Computed values

compound  space group  method  result
HfZr3TiTcSe12  P1  r2SCAN+rVV10  unit-cell volume (18 atoms) 438.5 Å³
MoPd5Te  P4/mmm  r2SCAN  unit-cell volume (Z = 1) 120.7 Å³
Sc2Te  P6_3mc  PBEsol  conventional cell volume (Z = 2) 151.9 Å³
orthorhombic YFeO3  Pnma  r2SCAN+U  volume of the unit cell 225.8 Å³; number of atoms in the cell 20; volume per atom 11.29 Å³
Si5C3Ge2  Imm2  PET-OMat-S (machine-learned potential)  unit cell volume 277.9 Å³; number of formula units Z 2
In2PbCl6  R3  PET-OMat-S (machine-learned potential)  unit cell volume (hexagonal axes) 871.8 Å³; number of formula units Z 3
Au (gold)  -  r2SCAN  volume of the unit cell (4 atoms) 70.14 Å³
SrV(PO4)2  C2/m  r2SCAN+U  cell volume V 304.1 Å³; number of formula units Z 2
Li  Fm-3m  PBE  volume of the conventional unit cell (4 atoms) 80.88 Å³; volume per atom 20.22 Å³
C6H16Al2Cl4N2  P-1  rVV10  unit cell volume (30 atoms) 332.2 Å³
Ba2AgNiSb2  P-6m2  GAM  volume of the unit cell 194.2 Å³; number of formula units Z 1; volume per atom 32.36 Å³
BiMnSbO6  P-31c  r2SCAN+U  cell volume (18 atoms) 227.9 Å³
Y3FeSn  Pm-3m  PBEsol  unit cell volume 127.0 Å³; number of atoms in the cell 5
Na2Pd2In  Immm  r2SCAN+rVV10  unit cell volume 213.1 Å³; number of atoms in the cell 10; volume per atom 21.31 Å³
CaTiH3  Pm-3m  PBE  unit-cell volume (5 atoms) 55.10 Å³
Sb4TeSe5  C2/m  r2SCAN+rVV10  unit cell volume 561.0 Å³; number of atoms in the cell 20